Simulation summary

According to r²SCAN, Tl4Cs9O3 (No. 197) has a conventional cell volume of 2473 Å³ and a number of formula units Z of 4.

According to r²SCAN, lithium metatitanate (No. 44) has a cell volume of 103.9 Å³ and a number of formula units Z of 2.

At the PBEsol level, galena (lead sulfide) (No. 225) shows a volume of the conventional unit cell (Z = 4) of 205.2 Å³.

At the PET-OMat-S+D3(BJ) (machine-learned potential) level, Mn2BaO8 (No. 164) shows a unit cell volume (11 atoms) of 190.4 Å³.

At the PET-OMat-S (machine-learned potential) level, Ni9PtCoFe (No. 156) shows a unit cell volume (12 atoms) of 136.1 Å³.

According to r2SCAN-L, Sb2InSn (No. 123) has a cell volume (Z = 1) of 114.9 Å³.

According to PBEsol, K2O8IBr (No. 119) has a unit cell volume of 431.1 Å³ and a number of atoms in the cell of 24.

At the PBEsol level, GaYCO (No. 186) shows a cell volume V (8 atoms) of 107.6 Å³.

At the HSE06 level, BiLaKCsTe4 (No. 10) shows a cell volume (8 atoms) of 326.8 Å³.

At the SevenNet-0 (machine-learned potential) level, GeCSi3 (No. 8) shows a conventional cell volume of 326.7 Å³ and a number of atoms in the cell of 20.

At the r²SCAN level, Nb3Ta3TiHf (No. 166) shows a cell volume V (hexagonal axes) of 439.2 Å³ and a number of formula units Z of 3.

According to r²SCAN, PbZnLiNaSe4 (No. 7) has a unit cell volume (Z = 2) of 445.0 Å³.

According to r²SCAN, Al3Ru2Mn (No. 123) (remark: doubtful) has a unit-cell volume of 81.36 Å³ and a number of atoms in the cell of 6.

At the r²SCAN level, Ag2GeS3 (P21/c) shows a unit cell volume (Z = 4) of 533.8 Å³.

According to r²SCAN, IrCu2Sr2O5 (No. 2) has a volume of the conventional unit cell (Z = 2) of 273.8 Å³ and a volume per atom of 13.69 Å³.

According to PBE, zinc-blende InP (F-43m) has a unit cell volume of 211.6 Å³ and a number of atoms in the cell of 8.

According to SevenNet-l3i5+D3(BJ) (machine-learned potential), K2Li2TiSe4 (C222) has a volume of the conventional unit cell (Z = 2) of 455.8 Å³.

At the LDA level, Al5CoFe4 (No. 123) shows a volume of the unit cell of 111.1 Å³ and a number of atoms in the cell of 10.

At the WC level, Pt3NiSr2Si4 (No. 115) shows a unit cell volume of 177.9 Å³ and a number of formula units Z of 1.

At the r2SCAN+rVV10 level, K2GeO2S (Cmcm) shows a cell volume of 431.3 Å³ and a number of formula units Z of 4.

According to rigid-ion Morse (force field), SnSiO4 (No. 91) has a cell volume of 537.2 Å³, a number of formula units Z of 4 and a volume per atom of 22.38 Å³.

At the PBE level, CrBaSb2 (No. 139) shows a volume of the unit cell of 487.1 Å³, a number of atoms in the cell of 16 and a volume per atom of 30.44 Å³.

According to r2SCAN0, Ni3Nb (No. 59) has a cell volume V (Z = 2) of 93.84 Å³ and a volume per atom of 11.73 Å³.

At the r2SCAN0 level, α-cesium chloride shows a volume of the conventional unit cell (2 atoms) of 70.32 Å³ and a volume per atom of 35.16 Å³.

At the r²SCAN level, Sc6Sb2As3Te (No. 12) shows a unit cell volume (Z = 2) of 548.6 Å³.

At the PW91 level, GaInN2 (No. 156) shows a volume of the unit cell (4 atoms) of 55.28 Å³.

According to r2SCAN+rVV10, arsenic oxychloride (No. 19) has a unit cell volume (12 atoms) of 244.8 Å³.

At the MACE-MPA-0 (machine-learned potential) level, zinc-blende gallium phosphide shows a conventional cell volume (Z = 4) of 167.1 Å³ and a volume per atom of 20.88 Å³.

At the PBEsol level, Ge8Se7Te (C2/m) shows a volume of the conventional unit cell of 702.4 Å³ and a number of formula units Z of 2.

According to r²SCAN, Mg2SrPAs (No. 107) has a unit cell volume of 235.0 Å³, a number of atoms in the cell of 10 and a volume per atom of 23.50 Å³.

At the PET-OMAD-S (machine-learned potential) level, In2PAs (P213) shows a unit-cell volume of 389.7 Å³ and a number of formula units Z of 4.

At the PET-OMat-S (machine-learned potential) level, BaRu2Cd (R-3m) shows a volume of the unit cell (hexagonal axes) of 324.2 Å³ and a number of atoms in the cell of 12.